With GW (G0W0 from PBEsol), we obtain for B3 aluminum phosphide (at 1.5 GPa) a calculated minimum direct energy gap of 4.291 eV. In experiments on AlP (zincblende, F-43m) at ambient pressure, the smallest direct gap is 3.62 eV (298 K). Calculations on OsRh [P-6m2] with DFT-r2SCAN yield a calculated band gap of 0.00 eV. Calculations on sodium-doped SnS with a dopant concentration of 10^19.6 cm⁻³, annealed at 350 °C after growth at 500 °C, an anion share of 1 and a hydrogen partial pressure of 10^−4 bar with r2SCAN (remark: hydrogen from H2 or its compound with the anion, whichever gives it the lower chemical potential; in holes, at the solubility limit) yield a log₁₀ of the upper limit on doping in cm⁻³ of 20.48. With DFT-PBEsol, we obtain for KAgI2 [Cmc21] an atomic volume of 36.8 Å³/atom. Calculations on AcBiI [Cmcm, orthorhombic] with r2SCAN+rVV10 yield a density of 7.99 g cm⁻³, an energy relative to the most stable decomposition products of 29 meV per atom, an atomization energy per atom of 3.98 eV per atom and a N(EF) of 0.12 per eV per atom. With DFT-r2SCAN, we obtain for Ba8Hf7TiO24 [C2/m, monoclinic] a density of 8.05 g cm⁻³, an energy relative to the most stable decomposition products of 4 meV per atom and an atomization energy per atom of 6.96 eV per atom. Calculations on ScOs2Ga [Fm-3m, cubic] with DFT-PBE yield a density of 13.37 g cm⁻³, an energy relative to the most stable decomposition products of 298 meV per atom, an atomization energy per atom of 5.96 eV per atom and a N(EF) of 1.15 per eV per atom. Calculations on BiB3S6 [R3, rhombohedral] with HSE06+D3 yield a calculated band gap of 2.97 eV.